Mg<sub>2</sub>ScLa<sub>9</sub> in P4/mmm by r2SCAN => E above hull 46 meV per atom, cohesive energy (E<sub>coh</sub>) 3.58 eV atom⁻¹, electronic DOS g(E<sub>F</sub>) 1.20 per eV per atom, bare linear specific-heat coefficient γ<sub>b</sub> 33.8 mJ/(mol K²), mass per unit volume 5.49 g/cm³
Ga<sub>3</sub>InPd in P2<sub>1</sub>/m by r2SCAN => E above hull 54 meV per atom, cohesive energy (E<sub>coh</sub>) 3.24 eV atom⁻¹, electronic DOS g(E<sub>F</sub>) 0.28 per eV per atom, bare linear specific-heat coefficient γ<sub>b</sub> 3.30 mJ/(mol K²), mass per unit volume 7.81 g/cm³
PdNiMg<sub>4</sub> in P4/mmm by r2SCAN => E above hull 38 meV per atom, cohesive energy (E<sub>coh</sub>) 2.89 eV atom⁻¹, electronic DOS g(E<sub>F</sub>) 0.40 per eV per atom, bare linear specific-heat coefficient γ<sub>b</sub> 5.58 mJ/(mol K²), mass per unit volume 4.24 g/cm³
Zn<sub>8</sub>Fe in Immm by r2SCAN => E above hull 35 meV per atom, cohesive energy (E<sub>coh</sub>) 1.80 eV atom⁻¹, electronic DOS g(E<sub>F</sub>) 0.31 per eV per atom, bare linear specific-heat coefficient γ<sub>b</sub> 6.48 mJ/(mol K²), mass per unit volume 7.71 g/cm³
Sn<sub>2</sub>NbS<sub>2</sub>Se<sub>4</sub> in P3m1 by PBEsol+DMFT => electronic specific heat coefficient C<sub>el</sub>/T 12.456 mJ/(mol K²)
AuRhHf<sub>4</sub> in P4/mmm by r2SCAN => E above hull 0.0 meV per atom, cohesive energy (E<sub>coh</sub>) 6.27 eV atom⁻¹, electronic DOS g(E<sub>F</sub>) 0.50 per eV per atom, bare linear specific-heat coefficient γ<sub>b</sub> 7.14 mJ/(mol K²), mass per unit volume 14.41 g/cm³, DFT+SOC formation energy -0.565 eV atom⁻¹
NbGe2 in I4/mmm by PET-OMAD-S (machine-learned potential) => softest optical mode frequency at q = 0 (negative if unstable) 160.0 1/cm, mean linear thermal expansivity at 300 K 10.79 10⁻⁶/K, linear thermal expansion coefficient perpendicular to the c axis at 300 K 8.206 10⁻⁶/K, α<sub>c</sub> at 300 K 15.97 10⁻⁶/K, mean Gruneisen parameter ⟨γ⟩ (300 K) 1.820, molar heat capacity at constant pressure and 300 K 72.09 J/(mol K)
YNiPb in Pnma by r2SCAN => heat capacity at constant volume (50 K) 33.0 J/(mol K), heat capacity at constant volume (100 K) 57.9 J/(mol K), heat capacity at constant volume (200 K) 69.9 J/(mol K), heat capacity at constant volume (298 K) 72.6 J/(mol K), heat capacity at constant volume (600 K) 74.1 J/(mol K), heat capacity at constant volume (1000 K) 74.7 J/(mol K)
MnNi2Ge3 in Cmmm by r2SCAN => E above hull 121 meV per atom, cohesive energy (E<sub>coh</sub>) 4.16 eV atom⁻¹, electronic DOS g(E<sub>F</sub>) 0.53 per eV per atom, bare linear specific-heat coefficient γ<sub>b</sub> 7.50 mJ/(mol K²), mass per unit volume 7.38 g/cm³
AlNiPt<sub>2</sub>Co<sub>2</sub> in P4mm by PBEsol+DMFT => electronic specific heat coefficient C<sub>el</sub>/T 73.92 mJ/(mol K²)
AlFeRuTi (110) surface in F-43m, t<sub>film</sub> = 6.3 Å by PBEsol+DMFT => electronic specific heat coefficient C<sub>el</sub>/T 21.416 mJ/(mol K²)
In<sub>4</sub>CuK<sub>3</sub>Se<sub>8</sub> in P2<sub>1</sub> by a learned potential, harmonic, at constant volume, on a structure that the potential relaxed and DFT didn't => harmonic phonon heat capacity at 298 K calculated with a machine-learned potential 384 J/(mol K)